monoclinic InTl₂KF₄ [No. 6] | DFT (r2SCAN) | lowest optical-branch frequency at the BZ center (negative for an imaginary mode) -92.53 1/cm | mean clamped-ion dielectric constant 3.885 | n_avg (long-wavelength limit, mean over directions) 1.971
trigonal AlMnVC [No. 164] | DFT (r2SCAN) | reflectance at 450 nm 48 % | reflectance at 550 nm 48 % | reflectance at 633 nm 49 % | reflectance at 650 nm 49 %
triclinic InSeO₄H [No. 2], point defect Ni(In), 2i site at (0.11, 0.02, 0.19), under the growth conditions most favorable for the defect | r2SCAN with HSE06 band edges (remark: further charges may be stable) | defect formation energy of the +1 charge state for EF at the valence band edge 0.32 eV | defect formation energy of the 0 charge state for EF at the valence band edge 1.39 eV | defect formation energy of the -1 charge state for EF at the valence band edge 3.12 eV
monoclinic AlIn₃P₂As₂ [No. 8] | DFT (r2SCAN) | volume 25.6 Å3/atom